DFT results

We ran vdW-DF3-opt1 on Mg2Hg2Se3Te (P3m1) and found that its min. optical phonon freq. at Γ (imag. as negative) is 16.03 cm-1.
When 1T-VSe2 (+3% shear strain between [1-100] and [11-20]) is calculated with DFT-LDA (remark: doubtful), the min. optical phonon freq. at Γ (imag. as negative) is 151.8 cm-1.
When RuPt4 (I4/m) is calculated with HSE, the min. optical phonon freq. at Γ (imag. as negative) is 116.8 cm-1.
When InAlP2 (P-4m2) is calculated with r²SCAN, the min. optical phonon freq. at Γ (imag. as negative) is 63.81 cm-1.